Task: estimate the PBEsol result for Co$_7$Ir [R-3m] (remark: without LO-TO splitting).
Answer: ω$_{max}$(Γ) 283 cm-1

Q: What does r²SCAN+rVV10 give for K2NpPuS4 [P2/m]?
A: The electron band mass is 8.60 mₑ.

Q: What does r²SCAN+rVV10 give for Mg$_2$NiP$_2$ [Cmcm]?
A: The total magnetic moment per atom is 0.0 μB/atom.

Q: What does r²SCAN+U and HSE06 give for CuF$_4$Ni [Cmmm] (remark: has imaginary modes)?
A: The clamped-ion dielectric permittivity ε(∞) is 2.51, the refractive index n is 1.58, the birefringence is 0.026, the R (below E$_g$) is 0.051, the electronic polarisability is 5.32 Å³ per formula unit and the highest polar longitudinal optical phonon frequency is 589 cm-1.

Task: estimate the PET-OMat-S (machine-learned potential) result for AuLaNaSb [F-43m].
Answer: frequency of the lowest Γ-point optical mode (negative values denote imaginary frequencies) 50.75 cm-1, Tr(κ$_L$)/3 at room temperature 0.439 W m⁻¹ K⁻¹ and directionally averaged lattice thermal conductivity at room temperature without isotope scattering 0.439 W m⁻¹ K⁻¹

Task: estimate the r²SCAN+rVV10 result for a film of monoclinic MoO$_2$(010) on monoclinic In$_2$Ge$_2$O$_7$(110) (remark: this method failed a lab check: work of separation).
Answer: ideal work of separation 1.77 J/m^2

Q: What does r²SCAN shifted to the HSE06 gap give for ClCsF$_3$Sb [I-42m]?
A: The refractive index n (λ → ∞) is 1.69, the clamped-ion dielectric permittivity ε(∞) is 2.87, the index of refraction at 589 nm is 1.73, the long-wavelength refractive-index anisotropy is 0.153, the birefringence at 589 nm is 0.183 and the reciprocal dispersive power is 25.

Task: estimate the SevenNet-l3i5 (machine-learned potential) result for Li$_2$Se$_5$Sr$_2$Th [C2/m].
Answer: bulk modulus 40 GPa

Q: What does r2SCAN give for Cu$_2$Sn [Fm-3m]?
A: The frequency of the lowest Γ-point optical mode (negative values denote imaginary frequencies) is 119.2 cm-1.

Q: What does r2SCAN give for the GaCu2BS4(102) surface [#82] (outermost layer S, subsurface Cu2GaBS2, from the bulk band edges)?
A: The E$_{vac}$ − E$_{VBM}$ is 5.5 eV.

Q: What does r²SCAN with spin–orbit coupling give for SSc$_4$Se$_5$ [C2/m] (remark: The undoped crystal's own electrons and holes change the coefficient by 10 μV/K or more up to 10²⁰ per cm³ at 300 K, up to 10²⁰ at 600 K and up to 10²¹ at 900 K, and the second set's often at heavier doping and lower temperature too. Those values, of which some even have their sign reversed, hang on the overlap, and on giving electrons and holes the same relaxation time. r2SCAN can close a real gap. HSE06 gives these bands a gap of 0.40 eV)?
A: The thermopower S (undoped, best-conducting direction, 300 K) is -64 μV/K, the thermopower S (undoped, best-conducting direction, 600 K) is -54 μV/K, the thermopower S (undoped, best-conducting direction, 900 K) is -43 μV/K, the Seebeck coefficient S of the undoped material at room temperature along the axis of second-highest conductivity is -74 μV/K, the Seebeck coefficient S of the undoped material at 600 K along the axis of second-highest conductivity is -76 μV/K and the Seebeck coefficient S of the undoped material at 900 K along the axis of second-highest conductivity is -81 μV/K.

Q: What does LDA give for tungsten dichloride dioxide [Pmc2$_1$] (-3% equibiaxial strain in (100))?
A: The strain energy is 34.01 meV/atom and the average in-plane normal stress (+ tensile, − compressive) is -9.280 GPa.

Q: What does r2SCAN give for Ca3PdAg8 [R3m]?
A: The optical dielectric constant (real part, 633 nm) is -10 and the optical dielectric constant (imaginary part, 633 nm) is 7.0.

Q: What does HSE06 give for CaMn2(PO4)2 [C2/c]?
A: The computed lowest direct bandgap is 5.03 eV.

Task: estimate the r²SCAN with HSE06 band edges result for a Mg substitutional on Na in NaNdO$_4$Ti [P4/nmm] (under the most favorable growth conditions for the defect) (remark: further charges may be stable; The perfect crystal gains by a distortion that a defect or a carrier set off in another calculation, so it is probably unstable at 0 K, and these numbers are for the undistorted form).
Answer: formation energy in the +1 charge state with the Fermi level at the valence band maximum -2.74 eV

Task: estimate the PBEsol result for SiVZr [P-62m].
Answer: density of states N(E) averaged over approximately E$_F$ ± 0.2 eV 1.055 states/eV per atom, spin polarization near the Fermi level 30.99 % and largest on-site spin moment 0.290 μB

Q: What does HSE06 give for Na2YBiTe2Se2 [P2/m]?
A: The highest phonon frequency at q = 0 for the cell used in the calculation is 186.8 cm-1 and the E$_{mix}$ (ref. Na$_2$YBiSe$_4$ and Na$_2$YBiTe$_4$, both P2/m) is 15.67 meV/atom.

Task: estimate the r2SCAN result for Ag$_5$Pd$_4$Pt [P-1].
Answer: second-order elastic constant C$_{11}$ 231 GPa, second-order elastic constant C$_{12}$ 102 GPa, second-order elastic constant C$_{13}$ 112 GPa, second-order elastic constant C$_{22}$ 213 GPa, second-order elastic constant C$_{23}$ 118 GPa and second-order elastic constant C$_{33}$ 205 GPa

Q: What does r2SCAN give for Ir3Ga [P4/mmm]?
A: The c-axis resistivity scaling figure of merit (ρ$_{0λ}$) is 10.04 10⁻¹⁶ Ω m².

Task: estimate the r2SCAN result for Fe$_4$V$_3$Zn [R-3m].
Answer: 450 nm reflectance 55 %, 550 nm reflectance 49 %, 633 nm reflectance 50 % and 650 nm reflectance 51 %

Q: What does r2SCAN give for Co$_4$Sb$_2$Y [P4$_2$/mnm]?
A: The total DOS at the Fermi energy calculated with SOC is 0.46 per eV per atom.

Q: What does r2SCAN give for AsSeTm [Pnma]?
A: The elastic shear modulus is 55.9 GPa, the modulus of elasticity in tension is 137 GPa, the Poisson ratio (ν) is 0.23, the density is 8.32 g/cc, the incompressibility K is 83.9 GPa and the universal elastic anisotropy (A$_U$) is 0.40.

Task: estimate the r2SCAN result for Pt$_5$SiSn [P4/mmm].
Answer: density 16.72 g/cc, E$_{hull}$ (compound itself excluded from the hull) -13 meV/atom, cohesion energy 5.76 eV/atom and density of states at the Fermi level 0.14 per eV per atom

Q: What does r²SCAN+rVV10 give for PaRb$_2$S$_6$U$_2$ [C2/m]?
A: The magnetic polarization J is 0.24 T.

Task: estimate the HSE06+D3(BJ) result for BiF$_5$N$_2$ [Immm] (sheared by +1.2% between the [010] and [100] axes).
Answer: frequency of the lowest Γ-point optical mode (negative values denote imaginary frequencies) 37.67 cm-1

Task: estimate the r2SCAN result for In$_3$Sn [I4/mmm].
Answer: interband part of Im ε(ω) at a photon energy of 3 eV 5.6 and interband part of Im ε(ω) at a photon energy of 5 eV 1.2

Q: What does evGW0 from r²SCAN give for CdGeS [Imm2]?
A: The minimum vertical QP gap in eigenvalue-only self-consistent GW with fixed W (evGW0) is 0.89 eV.

Task: estimate the r2SCAN result for Mg16Al12Si [Cm].
Answer: Drude plasma frequency 3.69 eV, v$_F$,rms 5.36 ×10⁵ m/s, resistivity–mean free path product (ρλ) 21.6 ×10⁻¹⁶ Ω m², ħω_p,min 3.56 eV, ω$_p$,max 3.92 eV and ρ$_{0λ}$ along the best axis 19.6 ×10⁻¹⁶ Ω m²

Q: What does r2SCAN give for HfMgS$_5$Sr$_2$ [Cmc2$_1$]?
A: The n(Hf 5d) per atom summed over filled states is 2.5, the n(S 3p) per atom summed over filled states is 5.2 and the centre of gravity of the occupied S 3p states with respect to the top of the valence band is -1.85 eV.

Task: estimate the CHGNet 0.3.0 (machine-learned potential) result for TiMn4Al [F-43m] (-4.5% biaxial strain in the (111) plane).
Answer: strain energy 43.33 meV/atom and average in-plane normal stress (+ tensile, − compressive) -12.53 GPa

Q: What does r²SCAN with spin–orbit coupling give for holes in Y6SeO12 [R-3]?
A: The highest power factor normalised by the relaxation time at room temperature is 15 ×10¹⁰ W/(m K² s), the highest power factor normalised by the relaxation time at 600 K is 18 ×10¹⁰ W/(m K² s) and the highest power factor normalised by the relaxation time at 900 K is 17 ×10¹⁰ W/(m K² s).

Task: estimate the r²SCAN+rVV10 result for C$_{32}$H$_{22}$F$_2$N$_6$NiS$_4$ [P-1].
Answer: E_above_hull 310 meV/atom, cohesion energy 5.15 eV/atom and density 1.63 g/cc